{"compound": "Cu(PF6)F", "space_group": "Imma", "method": "r2SCAN", "bulk/shear modulus ratio": 1.63, "longitudinal wave velocity [km s⁻¹]": 3.36, "transverse speed of sound [km s⁻¹]": 1.96, "v_m [km s⁻¹]": 2.17, "θ_Debye [K]": 275, "κ_ph,min [W/(m K)]": 0.73}
{"compound": "AgAuAl", "space_group": "Cmcm, no. 63", "method": "r2SCAN", "remark": "metallic, and in good metals electrons carry most of the heat", "bulk/shear modulus ratio": 3.60, "longitudinal wave velocity [km s⁻¹]": 3.56, "transverse speed of sound [km s⁻¹]": 1.60, "v_m [km s⁻¹]": 1.81, "θ_Debye [K]": 211, "κ_ph,min [W/(m K)]": 0.58}
{"compound": "DyTiO3Cl", "space_group": "C2/m, no. 12", "method": "r2SCAN", "bulk/shear modulus ratio": 2.33, "longitudinal wave velocity [km s⁻¹]": 5.45, "transverse speed of sound [km s⁻¹]": 2.85, "v_m [km s⁻¹]": 3.19, "θ_Debye [K]": 386, "κ_ph,min [W/(m K)]": 1.0}
{"compound": "BaPt2P3", "space_group": "P21/c, no. 14", "method": "r2SCAN", "bulk/shear modulus ratio": 2.69, "longitudinal wave velocity [km s⁻¹]": 4.35, "transverse speed of sound [km s⁻¹]": 2.17, "v_m [km s⁻¹]": 2.43, "θ_Debye [K]": 256, "κ_ph,min [W/(m K)]": 0.60}
{"compound": "SmZn12", "space_group": "I4/mmm, no. 139", "method": "r2SCAN", "remark": "metallic, and in good metals electrons carry most of the heat", "bulk/shear modulus ratio": 1.54, "longitudinal wave velocity [km s⁻¹]": 4.74, "transverse speed of sound [km s⁻¹]": 2.80, "v_m [km s⁻¹]": 3.10, "θ_Debye [K]": 372, "κ_ph,min [W/(m K)]": 0.93}
{"compound": "Hf2Ni3Sn2", "space_group": "R3m, no. 160", "method": "r2SCAN", "remark": "metallic, and in good metals electrons carry most of the heat", "bulk/shear modulus ratio": 2.63, "longitudinal wave velocity [km s⁻¹]": 4.54, "transverse speed of sound [km s⁻¹]": 2.28, "v_m [km s⁻¹]": 2.56, "θ_Debye [K]": 298, "κ_ph,min [W/(m K)]": 0.78}
{"compound": "Ca2Ni3Ir", "space_group": "R-3m, no. 166", "method": "r2SCAN", "remark": "metallic, and in good metals electrons carry most of the heat", "bulk/shear modulus ratio": 2.18, "longitudinal wave velocity [km s⁻¹]": 4.98, "transverse speed of sound [km s⁻¹]": 2.65, "v_m [km s⁻¹]": 2.97, "θ_Debye [K]": 353, "κ_ph,min [W/(m K)]": 0.91}
{"compound": "MgV4O8", "space_group": "Cm", "method": "r2SCAN+U", "bulk/shear modulus ratio": 2.29, "longitudinal wave velocity [km s⁻¹]": 7.41, "transverse speed of sound [km s⁻¹]": 3.89, "v_m [km s⁻¹]": 4.35, "θ_Debye [K]": 574, "κ_ph,min [W/(m K)]": 1.7}
{"compound": "Zr3PdZn8", "space_group": "R3m, no. 160", "method": "r2SCAN", "remark": "metallic, and in good metals electrons carry most of the heat", "bulk/shear modulus ratio": 1.99, "longitudinal wave velocity [km s⁻¹]": 5.05, "transverse speed of sound [km s⁻¹]": 2.77, "v_m [km s⁻¹]": 3.09, "θ_Debye [K]": 366, "κ_ph,min [W/(m K)]": 0.94}
{"compound": "Sc3RuPd2Ge3", "space_group": "Amm2, no. 38", "method": "r2SCAN", "remark": "metallic, and in good metals electrons carry most of the heat", "bulk/shear modulus ratio": 2.15, "longitudinal wave velocity [km s⁻¹]": 5.57, "transverse speed of sound [km s⁻¹]": 2.99, "v_m [km s⁻¹]": 3.34, "θ_Debye [K]": 388, "κ_ph,min [W/(m K)]": 0.98}
{"compound": "MnCoRhGa", "space_group": "F-43m", "method": "r2SCAN", "remark": "metallic, and in good metals electrons carry most of the heat", "bulk/shear modulus ratio": 2.04, "longitudinal wave velocity [km s⁻¹]": 5.53, "transverse speed of sound [km s⁻¹]": 3.01, "v_m [km s⁻¹]": 3.36, "θ_Debye [K]": 425, "κ_ph,min [W/(m K)]": 1.2}
{"compound": "HoHg", "space_group": "Pm-3m, no. 221", "method": "r2SCAN", "remark": "metallic, and in good metals electrons carry most of the heat", "bulk/shear modulus ratio": 2.52, "longitudinal wave velocity [km s⁻¹]": 3.10, "transverse speed of sound [km s⁻¹]": 1.58, "v_m [km s⁻¹]": 1.77, "θ_Debye [K]": 181, "κ_ph,min [W/(m K)]": 0.41}